formula, space group, method, result
Cd4Cu, I4/mmm, BEEF-vdW, conventional cell volume (10 atoms) 212.5 Å³
BiSbSe2Te, P21/m, r2SCAN+D3(BJ), conventional cell volume (10 atoms) 300.5 Å³
Sr3DyO4, C2/m, r2SCAN+rVV10, conventional cell volume 253.1 Å³; number of formula units Z 2; volume per atom 15.82 Å³
Pt3PdCo4, P4mm, GGA-PBEsol, conventional cell volume 102.6 Å³; number of formula units Z 1
CoNi2P, P42/n, r2SCAN+rVV10, conventional cell volume 341.4 Å³; number of formula units Z 8
BiC2O6Sb, R3m, optPBE-vdW, "conventional cell volume (hexagonal axes, Z = 3) 413.9 Å³"
ordered Hf0.8Zr0.2N, I4/mmm, PET-MAD-S 1.6 (machine-learned potential), conventional cell volume 234.6 Å³; number of atoms in the cell 20; volume per atom 11.73 Å³
In9Ni2Sr, P6/mmm, r²SCAN, conventional cell volume (Z = 1) 283.9 Å³
C4STa5, R-3m, r2SCAN+rVV10, conventional cell volume (hexagonal axes) 756.0 Å³; number of atoms in the cell 60; volume per atom 12.60 Å³
ordered Ga0.5Al0.5As, Pmm2, GGA-PBEsol, conventional cell volume (12 atoms) 273.7 Å³; volume per atom 22.81 Å³
Cu2O, Cmcm, MACE-MPA-0 (machine-learned potential), conventional cell volume (Z = 4) 165.4 Å³
As4Ba2Cd2U, C2/m, r2SCAN+rVV10, conventional cell volume 497.7 Å³; number of atoms in the cell 18; volume per atom 27.65 Å³